DFT results

Ru₅Hf₂B₂Sb (space group P4/mbm, #127) | DFT (r2SCAN) | conventional cell volume (20 atoms): 275.0 Å³